Within r2SCAN+rVV10, the magnesium zinc selenide MgZn3Se4 in P-43m is found to have a volume of the conventional unit cell of 186.6 Å³ and a number of formula units Z of 1. Within r2SCAN+rVV10, the potassium silver antimonide KAg2Sb2 in C2/m is found to have a volume of the conventional unit cell (10 atoms) of 263.3 Å³ and a volume per atom of 26.33 Å³. the scandium indium sulfide ScInS2 in P6_3/mmc was studied in N12, where its volume of the conventional unit cell (Z = 2) equals 171.7 Å³. Within DFT (PBE), As4 Ga3 In2 P1 in R3m is found to have a volume of the conventional unit cell (hexagonal axes) of 771.4 Å³, a number of formula units Z of 3 and a volume per atom of 25.71 Å³. Within PET-OMat-S (machine-learned potential), ordered Mg0.25Cd0.75S in Pm-3m is found to have a volume of the conventional unit cell (8 atoms) of 161.5 Å³. Ta4Nb8O28ClF3 in Cmmm was studied in HSE06 hybrid DFT, where its volume of the conventional unit cell (88 atoms) equals 1071 Å³. Within DFT-LDA, β-PbO in Pbcm is found to have a volume of the conventional unit cell of 145.3 Å³ and a number of atoms in the cell of 8. Within r2SCAN meta-GGA, KP3 in P1 is found to have a volume of the conventional unit cell of 695.5 Å³, a number of atoms in the cell of 24 and a volume per atom of 28.98 Å³.